Computed values

With r²SCAN, we obtain for NbPd6Zn (P4/mmm, No. 123) a volume of the conventional unit cell (8 atoms) of 119.3 Å³.